With HSE06, we obtain for FePd2Ni (P2/m, no. 10) (remark: doubtful: it includes the strain energy of another functional's geometry) a formation energy of -0.24 eV/atom. As measured, TiO2 (P42/mnm) has a formation enthalpy of -945 kJ/mol (rutile, 298.15 K). Calculations on rutile TiO2 with SevenNet-l3i5 (machine-learned potential) yield a formation energy of -3.02 eV/atom.